First-principles data

1. stannite copper cadmium germanium selenide (I-42m, tetragonal): GGA-PBEsol cell volume (16 atoms) 362.1 Å³
2. rutile titanium dioxide (P4_2/mnm, tetragonal): r²SCAN cell volume (6 atoms) 62.70 Å³